First-principles data

Pd3B(010) [Pnma] deposited on TiSi2(001) [Fddd] / r2SCAN+rVV10 / work of interfacial separation 3.50 J m-2 / shortest distance across the interface 2.35 Å / contact potential 0.75 eV
Pb(001) on Zr-ended ZrB2(0001) (aluminium diboride structure) / r2SCAN+rVV10 / work of separation (WoS) 2.42 J m-2 / adhesion energy Wad (capped at twice the metal's surface energy) 0.93 J m-2 / contact angle (CA) 0 ° / separation between the metal and substrate slabs 2.53 Å